DFT results

Formula  Space group  System  Theory  HSE06 Curie temperature by total-energy mapping [K]
LaBiFe2O6  R3, No. 146  transition: Curie  HSE06 fit to orders, Monte Carlo  558